Simulation summary

| Compound | Symmetry | System | Functional | Remark | Result |
|---|---|---|---|---|---|
| AuCu2Zn | Pmm2, #25 | (1 1 0)-oriented surface, t_film = 6.5 Å | r2SCAN | doubtful | electronic DOS in a window of about ±0.2 eV centered on the Fermi energy 0.361 states/eV per atom |
| Ti2VMoC4 | P2/m, #10 | - | AM05 | - | electronic DOS in a window of about ±0.2 eV centered on the Fermi energy 0.401 states/eV per atom |
| MgPtIn4 | I4/mcm | (100) surface, 10.3 Å film | r2SCAN | doubtful | electronic DOS in a window of about ±0.2 eV centered on the Fermi energy 0.540 states/eV per atom |
| LaCuGa2 | R-3m, #166 | at the lattice parameters of LaAuGa2 | HSE12s | - | electronic DOS in a window of about ±0.2 eV centered on the Fermi energy 0.394 states/eV per atom; mean magnitude of the group velocity on the Fermi surface 6.175 10⁵ m/s |
| Sc2HfCu2 | P-3m1, #164 | at the lattice parameters of Sc2HfIr2 | HSEsol | - | electronic DOS in a window of about ±0.2 eV centered on the Fermi energy 0.450 states/eV per atom |
| Cr2Ta2C3 | C2/m, #12 | - | HSE06 | - | electronic DOS in a window of about ±0.2 eV centered on the Fermi energy 0.255 states/eV per atom |
| MoRu5Si4 | P4/mmm, #123 | - | HSE06 | doubtful | electronic DOS in a window of about ±0.2 eV centered on the Fermi energy 0.212 states/eV per atom |
| PtRhCo8 | P4/m | +1% biaxial strain in the (001) plane | PBEsol | - | electronic DOS in a window of about ±0.2 eV centered on the Fermi energy 1.199 states/eV per atom; spin polarisation of the electronic states near the Fermi level -63.43 %; largest on-site spin moment 1.699 μB; average in-plane normal stress (+ tensile, − compressive) 2.532 GPa |